Computed values

Ga2ZrF6 (#12) | r2SCAN+rVV10 | occupation n_2p per F atom 5.5 | barycentre of the filled part of the F 2p band referenced to the valence band edge Ev -5.86 eV
RbHgZnF6 (#12) | DFT (r2SCAN) | occupation n_2p per F atom 5.7 | centre of gravity of the occupied F 2p states with respect to the Fermi energy -2.66 eV
Dy4BIBr4 (#12) | r2SCAN+rVV10 | occupation n_4p per Br atom 5.3 | centre of gravity of the occupied Br 4p states with respect to the Fermi energy -5.65 eV
LaAmBr4 (C2/c) | r2SCAN+rVV10 | occupation n_5f per Am atom 7.0 | barycentre of the filled part of the Am 5f band referenced to the valence band edge Ev -1.41 eV | occupation n_4p per Br atom 5.3 | barycentre of the filled part of the Br 4p band referenced to the valence band edge Ev -5.87 eV
YSc5In3 (#193) | DFT (r2SCAN) | occupation n_4d per Y atom 2.2 | centre of gravity of the occupied Y 4d states with respect to the Fermi energy -1.52 eV | occupation n_3d per Sc atom 1.8 | centre of gravity of the occupied Sc 3d states with respect to the Fermi energy -1.19 eV | occupation n_5s per In atom 1.2 | centre of gravity of the occupied In 5s states with respect to the Fermi energy -5.83 eV
Sr6Bi2AsP (#14) | r2SCAN+rVV10 | occupation n_4p per As atom 5.0 | barycentre of the filled part of the As 4p band referenced to the valence band edge Ev -0.97 eV | occupation n_3p per P atom 5.0 | barycentre of the filled part of the P 3p band referenced to the valence band edge Ev -1.08 eV
BaAg2SnS4 (#23) | DFT (r2SCAN) | occupation n_5p per Sn atom 2.0 | occupation n_3p per S atom 4.9 | barycentre of the filled part of the S 3p band referenced to the valence band edge Ev -3.45 eV
Ca2BiAs (P4/mmm) | r2SCAN+rVV10 | occupation n_4p per As atom 4.6 | centre of gravity of the occupied As 4p states with respect to the Fermi energy -2.30 eV
GeBr2 (germanium dibromide) (#64) | r2SCAN+rVV10 | occupation n_4s per Ge atom 2.0 | barycentre of the filled part of the Ge 4s band referenced to the valence band edge Ev -6.17 eV | occupation n_4p per Ge atom 1.6 | occupation n_4p per Br atom 5.2 | barycentre of the filled part of the Br 4p band referenced to the valence band edge Ev -2.43 eV
Ni (nickel) (#194) | DFT (r2SCAN) | occupation n_3d per Ni atom 8.8 | centre of gravity of the occupied Ni 3d states with respect to the Fermi energy -2.39 eV
C32H28MnO10 (#2) | r2SCAN+rVV10 | occupation n_3d per Mn atom 5.2 | barycentre of the filled part of the Mn 3d band referenced to the valence band edge Ev -1.72 eV | occupation n_1s per H atom 0.6 | barycentre of the filled part of the H 1s band referenced to the valence band edge Ev -7.07 eV | occupation n_2p per C atom 2.6 | barycentre of the filled part of the C 2p band referenced to the valence band edge Ev -6.18 eV
NiPtCl6 (#163) | r2SCAN+U+rVV10 | occupation n_3d per Ni atom 8.3 | barycentre of the filled part of the Ni 3d band referenced to the valence band edge Ev -3.02 eV | occupation n_5d per Pt atom 8.0 | barycentre of the filled part of the Pt 5d band referenced to the valence band edge Ev -3.53 eV | occupation n_3p per Cl atom 5.4 | barycentre of the filled part of the Cl 3p band referenced to the valence band edge Ev -2.22 eV
C11H12O5 (#1) | r2SCAN+rVV10 | occupation n_2p per C atom 2.6 | barycentre of the filled part of the C 2p band referenced to the valence band edge Ev -5.20 eV | occupation n_1s per H atom 0.6 | barycentre of the filled part of the H 1s band referenced to the valence band edge Ev -5.85 eV | occupation n_2p per O atom 4.5 | barycentre of the filled part of the O 2p band referenced to the valence band edge Ev -4.80 eV
HfTiCoIr (#216) | DFT (r2SCAN) | occupation n_5d per Hf atom 3.2 | centre of gravity of the occupied Hf 5d states with respect to the Fermi energy -3.28 eV | occupation n_3d per Ti atom 2.8 | centre of gravity of the occupied Ti 3d states with respect to the Fermi energy -2.51 eV | occupation n_3d per Co atom 7.8 | centre of gravity of the occupied Co 3d states with respect to the Fermi energy -2.66 eV
MgZr2In (#139) | DFT (r2SCAN) | occupation n_4d per Zr atom 3.3 | centre of gravity of the occupied Zr 4d states with respect to the Fermi energy -1.34 eV | occupation n_5s per In atom 1.2 | centre of gravity of the occupied In 5s states with respect to the Fermi energy -6.04 eV | occupation n_5p per In atom 2.8 | centre of gravity of the occupied In 5p states with respect to the Fermi energy -2.24 eV
Rh5ZnGa6 (#71) | DFT (r2SCAN) | occupation n_4d per Rh atom 8.4 | centre of gravity of the occupied Rh 4d states with respect to the Fermi energy -3.00 eV | occupation n_3d per Zn atom 9.9 | centre of gravity of the occupied Zn 3d states with respect to the Fermi energy -7.95 eV | occupation n_4s per Ga atom 1.0 | centre of gravity of the occupied Ga 4s states with respect to the Fermi energy -7.93 eV